At the PET-OMat-S (machine-learned potential) level, TaNbCo$_{6}$ in P$\bar{6}$m2, no. 187 shows a cell volume V of 96.30 Å³ and a number of atoms in the cell of 8.